When tetragonal MgPd₁₅Cu₄ in P4/mmm is calculated with r²SCAN, the energy above hull is 12 meV/atom, the cohesive energy is 4.08 eV/atom, the states at Fermi level is 1.06 per eV per atom, the unenhanced Sommerfeld coefficient is 49.8 mJ/(mol K²) and the density is 10.86 g/cm³.

We ran PBEsol+DMFT on a (110)-oriented surface of tetragonal ScZrRuCo in P4mm (4.5 Å film) and found that its electronic heat capacity coefficient γ is 7.228 mJ/(mol K²).

We ran r²SCAN on Ti5Ni2Ge in I4/mcm and found that its energy above hull is 69 meV/atom, its cohesive energy is 4.96 eV/atom, its states at Fermi level is 0.95 per eV per atom, its unenhanced Sommerfeld coefficient is 17.84 mJ/(mol K²) and its density is 5.91 g/cm³.

We ran r²SCAN on orthorhombic CaRu₂GeC in Cmcm and found that its energy above hull is 49 meV/atom, its cohesive energy is 5.59 eV/atom, its states at Fermi level is 0.71 per eV per atom, its unenhanced Sommerfeld coefficient is 8.40 mJ/(mol K²) and its density is 6.90 g/cm³.

We ran r²SCAN on monoclinic NbMoGe₄ in C2/m and found that its energy above hull is 65 meV/atom, its cohesive energy is 4.77 eV/atom, its states at Fermi level is 0.30 per eV per atom, its unenhanced Sommerfeld coefficient is 4.26 mJ/(mol K²) and its density is 8.48 g/cm³.

When a (110)-oriented surface of tetragonal Zr₄VCN₄ in I4mm (4.5 Å film) is calculated with PBEsol+DMFT, the electronic heat capacity coefficient γ is 29.14 mJ/(mol K²).

We ran r²SCAN on amorphous Co-Y-B (25 at.% Y and 16 at.% B, balance Co) (remark: a learned potential made the glass) and found that its vibrational entropy at 300 K is 3.64 k_B per atom and its zero-point energy is 40.3 meV/atom.

We ran r²SCAN on orthorhombic MnAu₃Al₂ in Cmmm and found that its energy above hull is 68 meV/atom, its cohesive energy is 3.77 eV/atom, its states at Fermi level is 0.29 per eV per atom, its unenhanced Sommerfeld coefficient is 4.08 mJ/(mol K²), its density is 12 g/cm³ and its formation energy with spin-orbit coupling is -0.348 eV/atom.

When cubic HfIrPtZn in F4̄3m is calculated with r²SCAN, the energy above hull is 87 meV/atom, the cohesive energy is 5.97 eV/atom, the states at Fermi level is 0.51 per eV per atom, the unenhanced Sommerfeld coefficient is 4.84 mJ/(mol K²), the density is 16.5 g/cm³ and the formation energy with spin-orbit coupling is -0.794 eV/atom.

We ran r²SCAN on SrGa4S7 in Pmn21 and found that its vibrational entropy (50 K) is 46 J/(mol K), its vibrational entropy (100 K) is 126 J/(mol K), its vibrational entropy (200 K) is 264 J/(mol K), its vibrational entropy (298 K) is 366 J/(mol K), its vibrational entropy (600 K) is 563 J/(mol K) and its vibrational entropy (1000 K) is 713 J/(mol K).

We ran r²SCAN on tetragonal Ba₂SrCaNi in P4/mmm and found that its energy above hull is 101 meV/atom, its cohesive energy is 2.48 eV/atom, its states at Fermi level is 0.64 per eV per atom, its unenhanced Sommerfeld coefficient is 7.60 mJ/(mol K²) and its density is 3.43 g/cm³.

When orthorhombic PtCo₄Ni₃ in Pmm2 is calculated with PBEsol+DMFT, the electronic heat capacity coefficient γ is 146.80 mJ/(mol K²).

When amorphous Te-Ge (15 at.% Ge, balance Te) is calculated with r2SCAN+rVV10 (remark: a learned potential made the glass), the vibrational entropy at 300 K is 6.01 k_B per atom and the zero-point energy is 17.9 meV/atom.

We ran r²SCAN on ScZr3N in Pm-3m and found that its lowest optical phonon at the zone centre (negative if imaginary) is 133.0 cm⁻¹, its mean linear thermal expansion coefficient at 300 K is 6.236 10⁻⁶/K, its mean Grüneisen parameter at 300 K is 1.200, its heat capacity at constant pressure at 300 K is 115.40 J/(mol K) and its entropy at 298.15 K is 147.70 J/(mol K).

When PdAu6Zn in I4/mmm is calculated with r²SCAN, the energy above hull is 24 meV/atom, the cohesive energy is 3.40 eV/atom, the states at Fermi level is 0.31 per eV per atom, the unenhanced Sommerfeld coefficient is 5.92 mJ/(mol K²), the density is 16.77 g/cm³ and the formation energy with spin-orbit coupling is -0.136 eV/atom.

We ran r2SCAN+rVV10 on monoclinic NiSbTe₃ in C2/m and found that its energy above hull is 100 meV/atom, its cohesive energy is 3.14 eV/atom, its states at Fermi level is 0.51 per eV per atom, its unenhanced Sommerfeld coefficient is 6.00 mJ/(mol K²), its density is 7.00 g/cm³ and its formation energy with spin-orbit coupling is -0.098 eV/atom.